DFT results

According to r2SCAN, Zr3Pt (space group Pm-3n) has a cell volume V (8 atoms) of 161.2 Å³. According to PBEsol, Fr$_{3}$Cu$_{3}$Sb$_{2}$ (space group R$\bar{3}$m) has a cell volume V (hexagonal axes, Z = 3) of 828.1 Å³ and a volume per atom of 34.50 Å³. At the r2SCAN level, Ca5TeS4 (space group I4/mmm) shows a cell volume V (20 atoms) of 502.2 Å³. At the r2SCAN level, rock-salt ZrS (space group Fm-3m) shows a cell volume V of 142.6 Å³ and a number of formula units Z of 4. According to PET-OMat-S (machine-learned potential), Hf$_{2}$TiNb$_{2}$C$_{2}$N$_{3}$ (space group Imm2) has a cell volume V of 225.9 Å³ and a number of atoms in the cell of 20. According to PBE, Ho$_{5}$Co$_{2}$Bi (space group I4/mcm) has a cell volume V of 789.1 Å³ and a number of formula units Z of 4. At the r²SCAN+D4 level, IrAs$_{2}$ (space group P$\bar{1}$) shows a cell volume V (12 atoms) of 226.8 Å³ and a volume per atom of 18.90 Å³. At the PBE0 level, Ru$_{2}$Si$_{3}$ (space group Pbcn) shows a cell volume V (Z = 8) of 540.0 Å³ and a volume per atom of 13.50 Å³. At the PBEsol level, Al$_{5}$GeP$_{4}$ (space group I$\bar{4}$m2) shows a cell volume V (20 atoms) of 421.4 Å³. According to r2SCAN, HfZrSbP (space group P6$_{3}$mc) has a cell volume V (8 atoms) of 167.4 Å³ and a volume per atom of 20.92 Å³. At the r²SCAN+U level, CoOF (space group P4$_{2}$/m) shows a cell volume V (Z = 4) of 124.3 Å³ and a volume per atom of 10.36 Å³. According to PBE, cubic diamond (C) has a cell volume V (8 atoms) of 45.69 Å³ and a volume per atom of 5.711 Å³. According to Stillinger-Weber (force field), Cd$_{5}$STe$_{4}$ (space group R3m) has a cell volume V (hexagonal axes) of 959.9 Å³, a number of formula units Z of 3 and a volume per atom of 32.00 Å³. At the HSE06 level, Ta5Se4 (space group I4/m) shows a cell volume V of 330.2 Å³, a number of atoms in the cell of 18 and a volume per atom of 18.34 Å³. At the HSE06 level, 2H-BaNiO3 (space group P63/mmc) shows a cell volume V of 131.8 Å³ and a number of atoms in the cell of 10. At the SevenNet-0 (machine-learned potential) level, Sr$_{2}$ZrPbO$_{6}$ (space group I4/m) shows a cell volume V of 297.1 Å³ and a number of atoms in the cell of 20. At the SevenNet-0 (machine-learned potential) level, Li$_{8}$I$_{7}$Cl (space group Fm$\bar{3}$m) shows a cell volume V of 1674 Å³ and a number of formula units Z of 4. According to PBEsol, NbWB$_{2}$ (space group Amm2) has a cell volume V of 85.53 Å³, a number of atoms in the cell of 8 and a volume per atom of 10.69 Å³. At the r²SCAN+rVV10 level, hexagonal Sb$_{2}$Te (space group P$\bar{3}$m1) shows a cell volume V of 286.2 Å³ and a number of formula units Z of 3. According to HSE06, RuCu (space group Pmma) has a cell volume V of 51.33 Å³, a number of atoms in the cell of 4 and a volume per atom of 12.83 Å³. According to r²SCAN+rVV10, Ba$_{5}$Hg$_{3}$O (space group P4/mmm) has a cell volume V (27 atoms) of 918.5 Å³. At the r²SCANh level, YMoO$_{3}$ (space group Pnma) shows a cell volume V (20 atoms) of 242.4 Å³. According to PET-OMAD-S (machine-learned potential), ScRhCuSi2 (space group I-4m2) has a cell volume V (Z = 2) of 146.9 Å³. According to r²SCAN+rVV10, Li$_{3}$In$_{3}$SiTe$_{4}$Se$_{4}$ (space group Pc) has a cell volume V of 891.9 Å³ and a number of formula units Z of 2. At the r2SCAN level, LiCaOCl (space group P6$_{3}$mc) shows a cell volume V (8 atoms) of 137.0 Å³. At the r²SCAN+SOC level, Au$_{2}$CuZn$_{4}$ (space group R$\bar{3}$m) shows a cell volume V (hexagonal axes, Z = 3) of 329.4 Å³. According to revTPSS, ScP (space group P6$_{3}$/mmc) has a cell volume V (4 atoms) of 76.97 Å³. According to r²SCAN+U, A-site-ordered perovskite HoCu3Fe4O12 (space group No. 204) has a cell volume V of 398.0 Å³ and a number of atoms in the cell of 40. According to PET-OMAD-S (machine-learned potential), RuPt (space group P4/mmm) has a cell volume V of 28.23 Å³, a number of formula units Z of 1 and a volume per atom of 14.12 Å³. According to r2SCAN, ThCo$_{2}$C$_{2}$ (space group I4/mmm) has a cell volume V of 117.8 Å³ and a number of atoms in the cell of 10. According to r²SCAN+rVV10, PtO2N2 (space group R-3m) has a cell volume V (hexagonal axes, 15 atoms) of 200.9 Å³ and a volume per atom of 13.39 Å³. At the r²SCAN0 level, Bi2MnTe4 (space group R-3m) shows a cell volume V (hexagonal axes, 21 atoms) of 693.4 Å³.